We ran HSE06 on Rb5TcO4F2 (space group #38) and found that its theoretical smallest direct band-gap energy Eg,dir is 2.41 eV.
We ran r²SCAN+rVV10 on C8H13Cl2N5O4Zn (space group #2) and found that its energy above the convex hull is 167 meV atom⁻¹, its atomisation energy per atom is 4.49 eV atom⁻¹ and its D_calc is 1.92 g/cc.